| crystal | space group | functional | result | experimental value |
|---|---|---|---|---|
| LiSnI3 | Imm2 | r²SCAN+rVV10, averaged at 300 K | direction-averaged hole mass 0.50 m₀ | - |
| orthorhombic MgSiN2 | Pna21 | r²SCAN, averaged at 300 K | direction-averaged hole mass 1.60 m₀ | - |
| CaTeO3 | Pnma | r²SCAN, averaged at 300 K | direction-averaged hole mass 1.52 m₀ | - |
| InSnSeCl | Pmn21 | r²SCAN, averaged at 300 K | direction-averaged hole mass 0.23 m₀ | - |
| LiCrS2 | P-3m1 | r²SCAN, averaged at 300 K | direction-averaged hole mass 1.53 m₀ | - |
| Th2RuPdBi2 | P-4m2 | r²SCAN+rVV10, averaged at 300 K | direction-averaged hole mass 0.63 m₀ | - |
| monoclinic Ga2O3 | - | a calculation of effective masses (r²SCAN on HSE06's structure, without spin-orbit coupling) | direction-averaged hole mass 3.57 m₀; m*_DOS,e 0.26 m₀; smallest principal value of the conduction-band effective mass tensor 0.26 m₀; electron effective mass in the heaviest direction 0.27 m₀; interband spacing to the next-higher band at the electron band edge 3.39 eV; hole density-of-states effective mass 8.36 m₀ | electron mass 0.28 m_e (β) |
| SbTeI | P3m1 | r²SCAN+rVV10, averaged at 300 K | direction-averaged hole mass 0.64 m₀ | - |
| Ba4Hf3PoO12 | I4/m | r²SCAN, averaged at 300 K | direction-averaged hole mass 0.68 m₀ | - |
| VSeS3 | P-1 | r²SCAN+rVV10, averaged at 300 K | direction-averaged hole mass 2.81 m₀ | - |
| SnGe2O6 | P312 | a calculation of effective masses (r²SCAN on HSE06's structure, without spin-orbit coupling) | direction-averaged hole mass 1.37 m₀; m*_DOS,e 0.20 m₀; smallest principal value of the conduction-band effective mass tensor 0.19 m₀; electron effective mass in the heaviest direction 0.20 m₀; interband spacing to the next-higher band at the electron band edge 5.00 eV; hole density-of-states effective mass 3.16 m₀ | - |
| MgGa2S4 | I-4 | r²SCAN+rVV10, averaged at 300 K | direction-averaged hole mass 1.49 m₀ | - |